First-principles data

LaNi4Zn8 (I4/mmm, No. 139) was studied in r2SCAN, where its hull distance equals 42 meV/atom, its cohesive energy per atom equals 2.91 eV per atom, its Fermi-level density of states equals 0.61 per eV per atom, its γ_bare equals 18.7 mJ/(mol K²) and its calculated density equals 8.04 g/cm3.
Within a learned potential, quasi-harmonic to first order, at constant pressure, on a structure that the potential relaxed and DFT didn't, silicon dioxide (SiO2) (P3121, No. 152) is found to have a heat capacity at constant pressure at 300 K by a learned potential of 43.8 J/(mol K). In the lab, SiO2 (cristobalite) shows a heat capacity of 10.56 cal/(mol K) (300 K).
Within PET-OMAD-S (machine-learned potential), B5N4Sb (I-4) is found to have a lowest ω_opt(Γ) (< 0 if imaginary) of 301.2 cm⁻¹, a mean linear expansion coefficient α at room temperature of 5.663 ppm/°C, a basal-plane linear expansion coefficient α⊥ at room temperature of 4.920 ppm/°C, an αc at room temperature of 7.151 ppm/°C, a Grüneisen coefficient at a temperature of 300 K of 1.397 and a CP(T = 300 K) of 127.6 J/(mol K).
Ni3S (C2/m, No. 12) was studied in r2SCAN, where its hull distance equals 114 meV/atom, its cohesive energy per atom equals 4.38 eV per atom, its Fermi-level density of states equals 0.63 per eV per atom, its γ_bare equals 5.96 mJ/(mol K²) and its calculated density equals 7.38 g/cm3.
Within r2SCAN, Mg4Pt2GaAl (P-6m2, No. 187) is found to have a hull distance of 0.0 meV/atom, a cohesive energy per atom of 3.81 eV per atom, a Fermi-level density of states of 0.27 per eV per atom, a γ_bare of 5.04 mJ/(mol K²), a calculated density of 6.85 g/cm3 and a formation enthalpy with spin-orbit coupling of -0.725 eV per atom.
FeTi (R-3m, No. 166) was studied in PBEsol, where its mean linear expansion coefficient α at room temperature equals 7.363 ppm/°C, its Grüneisen coefficient at a temperature of 300 K equals 1.537, its CP(T = 300 K) equals 45.48 J/(mol K) and its entropy at 298.15 K equals 48.14 J/(mol K). Experiment gives FeTi (Pm-3m) a heat capacity of 46.75 J/(mol K) (298 K) and a standard entropy of 52.72 J/(mol K) (298 K).
The (111) surface of Co3Ni (Pm-3m) (8.0 Å film) was studied in PBEsol+DMFT, where its electronic specific heat coefficient Cel/T equals 94.40 mJ/(mol K²).
Within r2SCAN, TaNb3Mo4 (Pmmm, No. 47) is found to have a hull distance of 2 meV/atom, a cohesive energy per atom of 6.37 eV per atom, a Fermi-level density of states of 0.57 per eV per atom, a γ_bare of 10.64 mJ/(mol K²), a calculated density of 10.52 g/cm3 and a formation enthalpy with spin-orbit coupling of -0.148 eV per atom.